scandium nickel silicide Sc3NiSi3 (C2/m) | BLYP | cell volume V: 492.6 Å³ | number of formula units Z: 4